Simulation summary

[DFT-r2SCAN] Tl3In2Cl2Br3 (Cm, no. 8), (001) biaxial strain, ε = +2.4%: lowest optical phonon frequency at Γ (imaginary shown as negative) = 22.25 1/cm
[HSE06+D3(BJ)] InGa3Te2Se2 (R3m, no. 160), (0001) biaxial strain, ε = -1%: lowest optical phonon frequency at Γ (imaginary shown as negative) = 23.48 1/cm
[DFT-r2SCAN] HfAg2 (P4/nmm): lowest optical phonon frequency at Γ (imaginary shown as negative) = 64.20 1/cm
[PET-OMAD-S (machine-learned potential)] Sn4GeTe5 (I4): lowest optical phonon frequency at Γ (imaginary shown as negative) = 28.30 1/cm